First-principles data

At the DFT (r2SCAN) level, monoclinic LuIn₂F₉ [C2/c, monoclinic] shows a volume of the unit cell (Z = 4) of 922.1 Å³. According to PBE+U, orthorhombic Gd₂CdP₂ [Cmc2₁, orthorhombic] has a volume of the conventional unit cell of 457.2 Å³ and a number of atoms in the cell of 20. According to MACE-MPA-0 (machine-learned potential), rhombohedral Ti₂TaNbCo₈ [R3m, rhombohedral] has a volume of the unit cell (hexagonal axes) of 454.1 Å³ and a number of formula units Z of 3. At the DFT (r2SCAN) level, SrCaHfSnO6 [F-43m] shows a volume of the conventional unit cell (40 atoms) of 537.4 Å³. According to DFT (r2SCAN), Rb2Zn2W3O12 [R3] has a unit cell volume (hexagonal axes, Z = 3) of 955.3 Å³. At the MACE-MPA-0+D3(BJ) (machine-learned potential) level, trigonal In₆P₃As₂Sb [P3m1, trigonal] shows a volume of the conventional unit cell of 337.6 Å³ and a number of atoms in the cell of 12. At the MACE-MPA-0 (machine-learned potential) level, YGaCO [P63mc] shows a unit cell volume of 109.7 Å³ and a number of formula units Z of 2. At the BLYP level, beta1-Cu₃Al [Fm3̄m, cubic] shows a unit cell volume of 209.1 Å³ and a number of formula units Z of 4. According to DFT (r2SCAN), monoclinic Sn₅As₆ [C2/m, monoclinic] has a conventional cell volume (Z = 2) of 581.9 Å³. According to MACE-MPA-0 (machine-learned potential), tetragonal Hf₃GeO₈ [P4/mmm, tetragonal] has a cell volume (12 atoms) of 126.6 Å³. At the DFT (r2SCAN) level, RbBaZn[B(OH)4]F4 [I-4] shows a cell volume (32 atoms) of 422.7 Å³. At the WC level, tetragonal Ag₂CuSbS₄ [I4̄2m, tetragonal] shows a conventional cell volume of 354.4 Å³, a number of atoms in the cell of 16 and a volume per atom of 22.15 Å³. According to DFT (r2SCAN), tetragonal Co₈Si [I4/mmm, tetragonal] has a conventional cell volume (18 atoms) of 195.5 Å³. At the OFR2 level, monoclinic Na₂SnZrS₄ [P2/m, monoclinic] shows a volume of the conventional unit cell of 170.1 Å³ and a number of atoms in the cell of 8. At the r²SCAN+rVV10 level, rhombohedral KMg₄AsP₂ [R3̄m, rhombohedral] shows a conventional cell volume (hexagonal axes, Z = 3) of 566.6 Å³. At the DFT-PBEsol level, tetragonal Hf₃ZrO₈ [I4̄2m, tetragonal] shows a unit cell volume of 260.8 Å³, a number of formula units Z of 2 and a volume per atom of 10.87 Å³. At the r²SCAN+rVV10 level, triclinic ordered Ba₂GeTe₂.₅Se₁.₅ [P1, triclinic] shows a cell volume of 489.4 Å³ and a number of atoms in the cell of 14. At the DFT-PBEsol level, hexagonal ordered Ta₀.₅Nb₀.₅N [P6̄m2, hexagonal] shows a unit-cell volume (4 atoms) of 41.71 Å³. At the PET-OMat-S (machine-learned potential) level, IrCo3 [Imm2] shows a unit cell volume of 95.41 Å³, a number of atoms in the cell of 8 and a volume per atom of 11.93 Å³. At the SevenNet-0 (machine-learned potential) level, monoclinic K₂Ag₂ThS₄ [C2/m, monoclinic] shows a unit cell volume of 464.4 Å³ and a number of atoms in the cell of 18. According to DFT-PBEsol, orthorhombic Sc₂ZrCoCu₂Al₃ [Amm2, orthorhombic] has a cell volume of 287.8 Å³ and a number of formula units Z of 2. According to revTPSS, Y2InSi2 [P4/mbm] has a unit cell volume (Z = 2) of 212.0 Å³ and a volume per atom of 21.20 Å³. According to DFT-PBEsol, cubic ordered Ba₀.₇₅Sr₀.₂₅S [Pm3̄m, cubic] has a conventional cell volume (8 atoms) of 245.8 Å³. According to PET-OMat-S (machine-learned potential), trigonal ZrSiGe₂ [P3m1, trigonal] has a unit cell volume of 100.4 Å³ and a number of atoms in the cell of 4. According to DFT (r2SCAN), Y3Rh7As4 [C2/m] has a volume of the conventional unit cell of 470.7 Å³ and a number of atoms in the cell of 28. According to SOGGA, Zr2Co2Sn [Cmmm] has a conventional cell volume (10 atoms) of 168.5 Å³. At the SevenNet-0 (machine-learned potential) level, tetragonal TaWRh₃Co₃ [P4̄m2, tetragonal] shows a cell volume V (8 atoms) of 107.6 Å³. According to PET-OMAD-S (machine-learned potential), rhombohedral InGaAsBi [R3m, rhombohedral] has a cell volume V (hexagonal axes) of 1436 Å³ and a number of formula units Z of 12. According to DFT (r2SCAN), t-hafnia has a cell volume of 66.54 Å³ and a number of atoms in the cell of 6. At the MACE-MPA-0 (machine-learned potential) level, trigonal Zn₃CSe [P3m1, trigonal] shows a volume of the conventional unit cell of 78.50 Å³ and a number of formula units Z of 1. At the r²SCAN+rVV10 level, monoclinic CrSn₃Ge₈Te₁₂ [Cm, monoclinic] shows a conventional cell volume (48 atoms) of 1356 Å³. According to DFT-PBEsol, B2 FeCo [Pm-3m] has a conventional cell volume of 21.90 Å³ and a number of atoms in the cell of 2.